1. V6Cr5Fe in Immm: DFT (r2SCAN) V 3d projected DOS at the Fermi level (states/eV per V atom) 0.77, Cr 3d projected DOS at the Fermi level (states/eV per Cr atom) 0.50, Fe 3d projected DOS at the Fermi level (states/eV per Fe atom) 0.34
2. Ti5Sn in Cmmm, #65: DFT-PBEsol ΔEf -0.22 eV/atom
3. Ba2Cu2S3 in C2/m, #12: r²SCAN+rVV10 shear elastic modulus 18.0 GPa, modulus of elasticity in tension 48.2 GPa, Poisson's ratio ν 0.34, volumetric mass density 4.65 g cm⁻³, B 48.7 GPa, Ranganathan–Ostoja-Starzewski anisotropy index 4.1
4. NdPdAs in P63/mmc: DFT (r2SCAN) As-site Vzz -6.89 ×10²¹ V/m², η of the EFG at As 0.00, absolute value of the nuclear quadrupole coupling constant of arsenic 51.8 MHz, maximum arsenic nuclear quadrupole resonance (NQR) frequency 25.9 MHz
5. Fe3Al2Si3O12 in Ia-3d: hybrid DFT (HSE06) calculated minimum direct energy gap 3.89 eV
6. Mg2VO3 in C2/m: r²SCAN+U magnetic moment 0.00 μB/atom
7. LiNbMoO6(010) slab in Pbcn, #60: DFT (r2SCAN) specific surface energy 0.26 J/m2
8. Cd5TeSe4 in P3m1, #156, vacancy on the Se sublattice, site at 0 0 0.12, multiplicity 1, Wyckoff letter a: r²SCAN+rVV10 with HSE06 band edges (remark: further charges may be stable) E(2+/0) - E_VBM 0.19 eV, E_CBM - E(2+/0) 0.67 eV
9. Pt2CuAg in R3m, #160: DFT (r2SCAN) Cu-site Vzz -2.90 ×10²¹ V/m², η of the EFG at Cu 0.00, absolute value of the nuclear quadrupole coupling constant of copper 15.4 MHz, maximum copper nuclear quadrupole resonance (NQR) frequency 7.70 MHz, Ag-site Vzz -4.49 ×10²¹ V/m², η of the EFG at Ag 0.00
10. RbAuPSe2S in C2/m, #12: r²SCAN+rVV10 calculated minimum direct energy gap 1.47 eV, calculated SOC-corrected band gap 1.34 eV
11. Al6As5Sb in P-4m2, at 3 GPa: TM volume 22.7 Å³ per atom
12. PuSi2 (plutonium disilicide) in P6/mmm, #191: DFT (r2SCAN) abs(m_spin) on Pu (SOC) 4.70 μ_B
13. LiPbInBr4 in P21/m: r²SCAN+rVV10 volume 30.1 Å³ per atom
14. CaCN2 (calcium carbodiimide) in P6_3/mmc, #194: DFT-PBEsol volumetric mass density 2.322 g cm⁻³, mean nearest-neighbor separation 1.538 Å, lattice parameter along the a axis 3.663 Å, c lattice constant 9.859 Å, average of the 6 shortest interatomic distances from the Ca site 2.447 Å [observed: CaCN2 (R-3m): density = 2.29 g/cm³ (given as specific gravity)]
15. C6H10Cl6N4Sn in P21/c: r²SCAN+rVV10 average Bader volume per Sn atom 12.4 Å³, average Bader volume per C atom 9.8 Å³, average Bader volume per N atom 13.2 Å³, average Bader volume per H atom 4.4 Å³, average Bader volume per Cl atom 31.6 Å³
16. α-quartz silicon(IV) oxide, Ga replacing Si: hybrid DFT (HSE06) (remark: further charges may be stable) luminescence band width at room temperature for capture of an electron by the defect with charge 0 0.88 eV
17. amorphous Ge16Si11P6Se67: r²SCAN+rVV10 (remark: a learned potential made the glass; this method failed its lab check; its conductivities tend to be low) Allen-Feldman thermal conductivity at 600 K 0.132 W/m-K
18. Li2InCl3 in Immm, #71: PET-MAD-S 1.6 (machine-learned potential) ΔEf -1.67 eV/atom
19. RbPbAsO4 in P21/m: r²SCAN + SOC magnitude of the valence-band spin splitting 0.00 meV, VB spin-splitting coefficient α 0.00 eV Å, CB spin splitting 0.00 meV, conduction-band spin-splitting coefficient α 0.00 eV Å
20. Na2NiGaO4 in P2/m, #10: r²SCAN+U shifted to the HSE06 gap long-wavelength limit of the optical refractive index n∞ 2.12, optical dielectric constant 4.51, RI at 589 nm 2.67, optical birefringence (λ → ∞) 0.390, Δn at 589 nm 1.148, direct absorption edge (α = 1 μm⁻¹) 2.15 eV
21. KAgNpS3 in Cmcm, #63: DFT (r2SCAN) average Bader volume per K atom 21.9 Å³, average Bader volume per Ag atom 19.7 Å³, average Bader volume per Np atom 19.1 Å³, average Bader volume per S atom 30.1 Å³
22. MgNbRuAl(110) slab in F-43m, #216, t_film = 13.3 Å: hybrid DFT (HSE06) (remark: doubtful) workfunction 4.27 eV
23. Y3O2F5 in Pnma, #62: DFT (r2SCAN) optical dielectric constant 2.91, ionic dielectric constant 9.72, RI 1.71, birefringence Δn 0.051, reflectance in the transparent region below the gap 0.068, αe 12.1 Å³ per formula unit
24. SrZn4Ge3 in P4/mmm, #123: hybrid DFT (HSE06) bulk modulus 63 GPa